DFT results

monoclinic AsSbSe₂U₂ (P2₁/m, No. 11) was studied in r2SCAN, where its unit cell volume (12 atoms) equals 296.7 Å³.
monoclinic Co₂Mg₃Mn₂O₈ (C2/m, No. 12) was studied in r²SCAN+U, where its unit-cell volume (Z = 2) equals 304.8 Å³.
Ag2HgSiTe4 (I-42m) was studied in PBEsol, where its cell volume V equals 489.2 Å³ and its number of formula units Z equals 2.
hexagonal B₆FeTi₂ (P6/mmm, No. 191) was studied in r2SCAN, where its unit cell volume (Z = 1) equals 73.44 Å³ and its volume per atom equals 8.160 Å³.
Within EAM (force field), W2Ni (I4/mcm) is found to have a unit cell volume of 171.3 Å³, a number of atoms in the cell of 12 and a volume per atom of 14.28 Å³.
Within r2SCAN, tetragonal CsNbSe₄Tl₂ (I-42m, No. 121) is found to have a unit cell volume of 555.1 Å³ and a number of atoms in the cell of 16.
Within r2SCAN, orthorhombic DyPdSn (Pnma, No. 62) is found to have a cell volume of 262.7 Å³ and a number of atoms in the cell of 12.
BaAgBr3 (C2/m) was studied in r²SCAN+rVV10, where its conventional cell volume equals 657.4 Å³ and its number of formula units Z equals 4.
Within r2SCAN, orthorhombic LiMn₂Pd₃ (Pmma, No. 51) is found to have a volume of the unit cell (12 atoms) of 172.0 Å³.
Within PBEsol, trigonal Cu₂HfMgSe₄ (P-3m1, No. 164) is found to have a volume of the conventional unit cell (Z = 1) of 184.3 Å³.
Within HSE06, InGa (Cmmm) is found to have a unit-cell volume of 90.55 Å³ and a number of atoms in the cell of 4.
CoSb3 (Im-3) was studied in PBEsol, where its volume of the unit cell (32 atoms) equals 725.1 Å³.
ringwoodite (magnesium orthosilicate) was studied in PBEsol, where its unit cell volume (56 atoms) equals 531.1 Å³ and its volume per atom equals 9.485 Å³.
Within r2SCAN, hexagonal C₂Hf₄InSn (P-6m2, No. 187) is found to have a unit-cell volume of 139.6 Å³ and a number of formula units Z of 1.
tetragonal Ba₃CaO₁₀Ti₄ (I4/mmm, No. 139) was studied in HSE06, where its cell volume V equals 499.4 Å³, its number of atoms in the cell equals 36 and its volume per atom equals 13.87 Å³.
tetragonal Tl₉CmTe₆ (I4/m, No. 87) was studied in r²SCAN+rVV10, where its unit cell volume (32 atoms) equals 1043 Å³.
Ba3Au4Al4 (Cmcm) was studied in r2SCAN, where its unit cell volume (Z = 4) equals 1122 Å³ and its volume per atom equals 25.49 Å³.
Within HISS, orthorhombic GaSiTi (Cmcm, No. 63) is found to have a volume of the conventional unit cell (Z = 4) of 175.3 Å³.
Within PET-OMAD-S (machine-learned potential), tetragonal AlRu₂Ta (P4/mmm, No. 123) is found to have a cell volume of 57.37 Å³ and a number of atoms in the cell of 4.
tetragonal At₆Rb₂Te (I4/m, No. 87) was studied in r2SCAN, where its unit-cell volume (18 atoms) equals 862.4 Å³.
TaAsP (C2/m) was studied in r2SCAN, where its cell volume equals 203.0 Å³ and its number of formula units Z equals 4.
Within r2SCAN, tetragonal As₄Ge₂HgMg (I-4, No. 82) is found to have a cell volume V of 399.6 Å³ and a number of atoms in the cell of 16.
TaSbSe5 (Cmcm) was studied in MACE-MPA-0 (machine-learned potential), where its unit-cell volume equals 1246 Å³, its number of formula units Z equals 4 and its volume per atom equals 44.49 Å³.
Within HSE06, AlGa3S6 (P1) is found to have a unit cell volume (10 atoms) of 222.6 Å³.